Calculated properties

## Co2SnO5(OH) in Cm
PBE results
D_calc: 5.09 g/cm^3
energy relative to competing phases: 111 meV per atom
cohesive energy (E_coh): 4.49 eV/atom
electronic density of states at the Fermi level N(E_F): 0.34 per eV per atom

## Lu4RuIr in P4/mmm
r2SCAN results
volume per atom: 23.1 Å³ per atom